Calculations on Al1 Cl6 Cs2 Cu1 (No. 2) with derived from HSE06, and from the study of self-trapping (r²SCAN, with the carrier's self-interaction removed), with any spin-orbit correction yield a calculated conduction band minimum relative to the small hole polaron level, with any spin-orbit correction to E<sub>g</sub> of 2.58 eV. With derived from HSE06, and from the study of self-trapping (r²SCAN, with the carrier's self-interaction removed), with any spin-orbit correction, we obtain for B1 magnesium oxide a calculated conduction band minimum relative to the small hole polaron level, with any spin-orbit correction to E<sub>g</sub> of 5.42 eV. With derived from HSE06, and from the study of self-trapping (r²SCAN+rVV10, with the carrier's self-interaction removed), with any spin-orbit correction, we obtain for scheelite-type zirconium germanate a calculated conduction band minimum relative to the small hole polaron level, with any spin-orbit correction to E<sub>g</sub> of 4.35 eV. Calculations on Ge1 O6 Rb2 Te1 (No. 146) with derived from HSE06, and from the study of self-trapping (r²SCAN, with the carrier's self-interaction removed), with any spin-orbit correction yield a calculated conduction band minimum relative to the small hole polaron level, with any spin-orbit correction to E<sub>g</sub> of 1.68 eV.